GGA-PBEsol predicts that Au2AgIn2 intermetallic in Pmmn has a conventional cell volume of 206.2 Å³ and a number of formula units Z of 2.
GGA-PBEsol gives rock-salt HfN in Fm-3m a conventional cell volume of 91.22 Å³ and a number of formula units Z of 4.
r²SCAN predicts that Ba3Zn4 intermetallic in Cmcm has a conventional cell volume of 866.0 Å³ and a number of formula units Z of 4.
r²SCAN0 predicts that ordered Si0.875Sn0.125 in I-42m has a conventional cell volume of 341.6 Å³, a number of atoms in the cell of 16 and a volume per atom of 21.35 Å³.
HSE gives alpha-Bi2O3 in P21/c a conventional cell volume of 341.0 Å³ and a number of formula units Z of 4.
BLYP gives orthorhombic La4310 in Cmce a conventional cell volume (Z = 4) of 882.0 Å³ and a volume per atom of 12.97 Å³.
r²SCAN gives YCH in C2/m a conventional cell volume (Z = 4) of 156.4 Å³ and a volume per atom of 13.03 Å³.
r²SCAN gives CaPdGa2 intermetallic in Cmcm a conventional cell volume (16 atoms) of 303.4 Å³.
GGA-PBE gives NbGe2 (niobium digermanide) in I4/mmm a conventional cell volume (6 atoms) of 98.99 Å³.
GGA-PBEsol gives Cs2AgScF6 (cesium silver scandium fluoride) in Fm-3m a conventional cell volume (40 atoms) of 709.2 Å³ and a volume per atom of 17.73 Å³.
r²SCAN+rVV10 gives HgPt(CN)2 in P21 a conventional cell volume of 248.3 Å³ and a number of atoms in the cell of 12.
r²SCAN gives K2Mn3S4 (potassium manganese sulfide) in C222 a conventional cell volume of 418.3 Å³ and a number of atoms in the cell of 18.
LAK predicts that Co2TiSi in Fm-3m has a conventional cell volume (Z = 4) of 194.1 Å³.
r²SCAN gives Hf2Ag3 intermetallic in P4/nmm a conventional cell volume (10 atoms) of 187.7 Å³.
HISS gives CoPt8 in I4/mmm (remark: doubtful) a conventional cell volume of 268.5 Å³, a number of atoms in the cell of 18 and a volume per atom of 14.91 Å³.
vdW-DF-cx gives Y2LaNi in P4mm a conventional cell volume (Z = 1) of 103.7 Å³.
r²SCAN+rVV10 gives TaWRuNi5 intermetallic in Amm2 a conventional cell volume (16 atoms) of 194.0 Å³.
HSE predicts that rocksalt indium monoselenide in Fm-3m has a conventional cell volume (Z = 4) of 200.5 Å³.
r²SCAN+rVV10 predicts that Tl2CeSe3 (thallium cerium selenide) in C2/m has a conventional cell volume (24 atoms) of 726.5 Å³.
MACE-MPA-0 (machine-learned potential) predicts that Ag2GeO3 (silver metagermanate) in Cmc2_1 has a conventional cell volume of 361.0 Å³, a number of atoms in the cell of 24 and a volume per atom of 15.04 Å³.
PET-MAD-S 1.6 (machine-learned potential) predicts that PbPt5Sb in P4/mmm has a conventional cell volume (Z = 1) of 128.6 Å³ and a volume per atom of 18.37 Å³.
GGA-PBEsol predicts that CeTiGe (cerium titanium germanide) in P4/nmm has a conventional cell volume (Z = 2) of 123.9 Å³ and a volume per atom of 20.66 Å³.
r²SCAN gives Cr2PoTe2 in C2/c a conventional cell volume of 1062 Å³ and a number of formula units Z of 8.
GGA-PBE predicts that GaAlO3 (gallium aluminum oxide) in R-3 has a conventional cell volume (hexagonal axes) of 283.5 Å³ and a number of formula units Z of 6.